Computed values

Compound	Symmetry	Functional	Refractive index at long wavelengths	Electronic permittivity	Refractive index at 589 nm	Birefringence at long wavelengths	Birefringence at 589 nm	Abbe number
RbScIn₂Cl₆	#148	r2SCAN+rVV10 shifted to the HSE06 gap	1.88	3.53	1.94	0.029	0.033	20